1. In$_{5}$NP$_{2}$As$_{2}$ (space group R3m, no. 160): HSE06 V/N 24.6 Å3/atom
2. Y$_{2}$HfNiCu$_{2}$Al$_{3}$ (space group Amm2, no. 38): r2SCAN DOS(E$_{F}$) 0.67 per eV per atom
3. SnTe (space group Pnma, no. 62), Sb incorporated on the Te sublattice, in the growth that favours it most: r²SCAN+rVV10 with HSE06 band edges ΔE$_{f}$(q = +1) with the Fermi energy at the VBM 1.16 eV, ΔE$_{f}$(q = 0) with the Fermi energy at the VBM 0.62 eV, ΔE$_{f}$(q = -1) with the Fermi energy at the VBM 0.63 eV
4. h-BN, +1.5% uniaxial strain along [1-100], other dimensions held: non-SCC DFTB+LJ (tight binding) CBM effective mass 0.58 m_e